Simulation summary

Calculations on the magnesium manganese tungsten oxide Mg₂MnWO₆ (space group P2₁/c, #14) with r2SCAN yield a net moment of 0.00 μB/formula unit.

Calculations on Mn6Ge2B (space group Fm-3m) with r2SCAN yield a net magnetic moment of 0.00 μB/formula unit.

With vdW-DF3-opt2, we obtain for monoclinic CuO a total spin moment of 0.00 μB per formula unit.

Calculations on Ag2 Ca1 Ge1 Se4 (space group I222, #23) with r2SCAN+rVV10 yield a net magnetic moment of 0.00 μB/formula unit.

With r2SCAN, we obtain for Fe₈Zn intermetallic (space group I4/mmm, #139) a net moment of 20.97 μB/formula unit.

Calculations on the strontium rhodium selenide SrRh₂Se₄ (space group Pnma, #62) with r2SCAN yield a net moment of 0.00 μB per formula unit.

With LAK, we obtain for NdSn₂Pb intermetallic (space group P4/mmm, #123) (remark: another spin order may be lower) a total magnetic moment per formula unit of 3.68 μB.

Calculations on CdNi2O4 (space group R-3m) with r2SCAN (remark: the magnetic order is undecided) yield a magnetic moment per formula unit of 0.00 μB.

With r2SCAN+D4, we obtain for Bi1 Br1 Cl2 (space group P2₁/c, #14) a magnetic moment of 0.00 μB/formula unit.

Calculations on the cesium potassium chromium fluoride Cs₂KCrF₆ (space group Fm-3m, #225) with PBE yield a magnetic moment per formula unit of 3.0 μB.

Calculations on Fe3Si (space group Fm-3m) with PBE0 yield a net moment of 0.19 μB per formula unit.

Calculations on Be4 Se3 Te1 (space group Pmn2₁, #31) with HSEsol yield a magnetic moment of 0.00 μB per formula unit.

With r2SCAN, we obtain for C3 N2 Nb2 Ti3 (space group P-3m1, #164) a total magnetic moment of 0.00 μB per formula unit.

Calculations on NaCoGeO4 (space group Imma) with r2SCAN yield a total spin moment per formula unit of 0.00 μB.

With r2SCAN, we obtain for antiperovskite Mn₃ZnN a magnetic moment of 0.00 μB/formula unit.

With r2SCAN, we obtain for C1 N2 Y6 (space group C2/m, #12) a magnetic moment of 0.00 μB per formula unit.

Calculations on VCrZn intermetallic (space group P4/nmm, #129) with r2SCAN yield a magnetic moment of 0.00 μB/formula unit.

With r2SCAN, we obtain for the yttrium rhodium boride YRhB₄ (space group Pbam, #55) a net magnetic moment of 0.00 μB/formula unit.

Calculations on Ba2GdCu4O8 (space group Cmmm) with r2SCAN yield a magnetic moment per formula unit of 6.98 μB.

With r2SCAN, we obtain for the silver chromium fluoride AgCrF₅ (space group C2/c, #15) a magnetic moment of 2.00 μB/formula unit.

Calculations on MgB2O4 (space group Pc) with r2SCAN+U yield a total magnetic moment per formula unit of 0.00 μB.

With r2SCAN+rVV10, we obtain for the potassium cadmium uranium telluride KCdUTe₃ (space group P2₁/m, #11) a magnetic moment of 3.0 μB per formula unit.

With r2SCAN+rVV10, we obtain for In2SbTe (space group R3m) a magnetic moment of 0.00 μB per formula unit.

Calculations on NH4In4I5 (space group Cmm2) with r2SCAN+rVV10 yield a magnetic moment of 0.00 μB/formula unit.

With r2SCAN, we obtain for Cd2 Na6 O8 (space group R3m, #160) a magnetic moment of 0.00 μB/formula unit.

Calculations on the lithium cadmium chloride Li₂CdCl₄ (space group Imma, #74) with HSE06 yield a net magnetic moment per formula unit of 0.00 μB.

Calculations on Sc₇Pd₃ intermetallic (space group P6₃mc, #186) with r2SCAN yield a net magnetic moment of 2.67 μB/formula unit.

With r2SCAN, we obtain for Ca1 Ge1 Sb2 (space group P4/mmm, #123) a total spin moment per formula unit of 0.00 μB.

With r2SCAN+rVV10, we obtain for Zn4Se3Cl2 (space group P21) a magnetic moment of 0.00 μB/formula unit.

Calculations on LaHfSn intermetallic (space group P4/nmm, #129) with r2SCAN yield a total spin moment of 0.70 μB per formula unit.

With BLYP+U+SOC, we obtain for EuMg₂La intermetallic (space group Fm-3m, #225) (remark: another spin order may be lower) a total spin moment per formula unit of 7.36 μB.

With r2SCAN, we obtain for ScZr₂Fe intermetallic (space group Pnma, #62) a total spin moment per formula unit of 0.00 μB.